First-principles data

DFT (r2SCAN) run on YSn2 (space group Cmmm) finished: imaginary part of the interband dielectric function at 3 eV = 16, imaginary part of the interband dielectric function at 5 eV = 8.5
DFT (r2SCAN) run on Pt9Zn2Sn (space group P4/mmm) finished: imaginary part of the interband dielectric function at 0.5 eV = 64, imaginary part of the interband dielectric function at 0.75 eV = 32, imaginary part of the interband dielectric function at 1 eV = 28, imaginary part of the interband dielectric function at 1.25 eV = 25, imaginary part of the interband dielectric function at 1.5 eV = 29, imaginary part of the interband dielectric function at 2 eV = 40
DFT (r2SCAN) run on Hf2FePd (space group P4/mmm) finished: imaginary part of the interband dielectric function at 3 eV = 13, imaginary part of the interband dielectric function at 5 eV = 11
r2SCAN+rVV10 run on AsTe (space group I4/mmm) finished: imaginary part of the interband dielectric function at 3 eV = 7.2, imaginary part of the interband dielectric function at 5 eV = 3.3
DFT (r2SCAN) run on LaRuC2 (space group Amm2) finished: imaginary part of the interband dielectric function at 0.5 eV = 1.4, imaginary part of the interband dielectric function at 0.75 eV = 3.9, imaginary part of the interband dielectric function at 1 eV = 15, imaginary part of the interband dielectric function at 1.25 eV = 18, imaginary part of the interband dielectric function at 1.5 eV = 20, imaginary part of the interband dielectric function at 2 eV = 15
DFT (r2SCAN) run on CuAu3Zn8 (space group Fmmm) finished: imaginary part of the interband dielectric function at 3 eV = 8.0, imaginary part of the interband dielectric function at 5 eV = 4.1
DFT (r2SCAN) run on SrCu2P2 (space group P4/nmm) finished: imaginary part of the interband dielectric function at 0.5 eV = 42, imaginary part of the interband dielectric function at 0.75 eV = 23, imaginary part of the interband dielectric function at 1 eV = 15, imaginary part of the interband dielectric function at 1.25 eV = 6.4, imaginary part of the interband dielectric function at 1.5 eV = 4.8, imaginary part of the interband dielectric function at 2 eV = 3.8
DFT (r2SCAN) run on HfZr2Pd (space group P4/mmm) finished: imaginary part of the interband dielectric function at 3 eV = 12, imaginary part of the interband dielectric function at 5 eV = 9.4
DFT (r2SCAN) run on Zr3CoRu2 (space group P4/mmm) finished: imaginary part of the interband dielectric function at 0.5 eV = 39, imaginary part of the interband dielectric function at 0.75 eV = 27, imaginary part of the interband dielectric function at 1 eV = 24, imaginary part of the interband dielectric function at 1.25 eV = 23, imaginary part of the interband dielectric function at 1.5 eV = 25, imaginary part of the interband dielectric function at 2 eV = 20
DFT (r2SCAN) run on MgRh6SiP3 (space group P-6m2) finished: imaginary part of the interband dielectric function at 0.5 eV = 48, imaginary part of the interband dielectric function at 0.75 eV = 39, imaginary part of the interband dielectric function at 1 eV = 30, imaginary part of the interband dielectric function at 1.25 eV = 25, imaginary part of the interband dielectric function at 1.5 eV = 19, imaginary part of the interband dielectric function at 2 eV = 19
DFT (r2SCAN) run on CuGaAl2 (space group P4/mmm) finished: imaginary part of the interband dielectric function at 0.5 eV = 49, imaginary part of the interband dielectric function at 0.75 eV = 34, imaginary part of the interband dielectric function at 1 eV = 51, imaginary part of the interband dielectric function at 1.25 eV = 69, imaginary part of the interband dielectric function at 1.5 eV = 41, imaginary part of the interband dielectric function at 2 eV = 30
DFT (r2SCAN) run on Au3Al (space group Immm) finished: imaginary part of the interband dielectric function at 0.5 eV = 36, imaginary part of the interband dielectric function at 0.75 eV = 43, imaginary part of the interband dielectric function at 1 eV = 56, imaginary part of the interband dielectric function at 1.25 eV = 31, imaginary part of the interband dielectric function at 1.5 eV = 22, imaginary part of the interband dielectric function at 2 eV = 15
r2SCAN+rVV10 run on Sr2Au2BiSb (space group P-6m2) finished: imaginary part of the interband dielectric function at 0.5 eV = 6.5, imaginary part of the interband dielectric function at 0.75 eV = 9.7, imaginary part of the interband dielectric function at 1 eV = 10, imaginary part of the interband dielectric function at 1.25 eV = 8.6, imaginary part of the interband dielectric function at 1.5 eV = 7.3, imaginary part of the interband dielectric function at 2 eV = 24
DFT (r2SCAN) run on LaMgZn11 (space group C2/m) finished: imaginary part of the interband dielectric function at 3 eV = 13, imaginary part of the interband dielectric function at 5 eV = 4.6
DFT (r2SCAN) run on V12AlAs3 (space group Pmmm) finished: imaginary part of the interband dielectric function at 3 eV = 22, imaginary part of the interband dielectric function at 5 eV = 9.6
DFT (r2SCAN) run on CeNiSn (space group Pnma) finished: imaginary part of the interband dielectric function at 0.5 eV = 34, imaginary part of the interband dielectric function at 0.75 eV = 25, imaginary part of the interband dielectric function at 1 eV = 27, imaginary part of the interband dielectric function at 1.25 eV = 23, imaginary part of the interband dielectric function at 1.5 eV = 20, imaginary part of the interband dielectric function at 2 eV = 19